First-principles data

PBEsol run on hexagonal Hf₃Pd₃Bi₂Sb in P-6 finished: unit-cell volume = 179.8 Å³, number of formula units Z = 1